Calculated properties

Q: What does DFT (LDA) give for CaFe2Si2 [Fmmm] (remark: another spin order may be lower)?
A: The magnetic moment is 1.43 μB per formula unit.

Q: What does DFT-r2SCAN give for Y3S2 [R-3m]?
A: The net magnetic moment is 1.13 μB per formula unit.

Q: What does optB86b-vdW give for Heusler Rh2MnSn [Fm-3m] (remark: in its own antiferromagnetic order)?
A: The net moment is 0.00 μB/formula unit.

Q: What does DFT-r2SCAN give for Ba2FeMoO6 (barium iron molybdate) [Cmcm]?
A: The magnetic moment is 0.00 μB per formula unit.

Task: estimate the DFT-r2SCAN result for TiCoIrAl [F-43m].
Answer: total moment μ_tot 0.00 μB per formula unit

Task: estimate the DFT-PBEsol result for PdSn2 [Fm-3m].
Answer: net magnetic moment 0.00 μB/formula unit

Task: estimate the DFT-HSE06 result for SrCaSn [Pnma].
Answer: total spin moment 0.00 μB per formula unit

Task: estimate the DFT-r2SCAN result for Ti11O14 [C2/m] (remark: the magnetic order is undecided).
Answer: magnetic moment per formula unit 0.00 μB

Q: What does r²SCAN+rVV10 give for Li2CoH2 [I4/mmm]?
A: The magnetic moment per formula unit is 1.11 μB.

Task: estimate the DFT-HSE06 result for Heusler TiCo2Al (remark: doubtful).
Answer: total moment μ_tot 1.0 μB per formula unit

Q: What does DFT-HSE06 give for Na9Sm6NbO16 [P2] (remark: 4f moments left out)?
A: The total magnetic moment is 0.00 μB per formula unit.

Q: What does DFT-r2SCAN give for PrMg4Pd2 [P4_2/mnm] (remark: 4f moments left out)?
A: The total magnetic moment is 0.00 μB/formula unit.

Q: What does r²SCAN+rVV10 give for BaTcBr6 [R-3m]?
A: The net moment is 0.00 μB/formula unit.

Task: estimate the DFT-r2SCAN result for Tm5Si3C [P63/mcm] (remark: 4f moments left out).
Answer: magnetic moment 0.00 μB per formula unit

Q: What does DFT-r2SCAN give for Nb4MoSe2S2 [C2/m]?
A: The total magnetic moment is 0.00 μB/formula unit.

Q: What does DFT-r2SCAN give for Y2BiO2 [I4/mmm]?
A: The total magnetic moment is 0.00 μB/formula unit.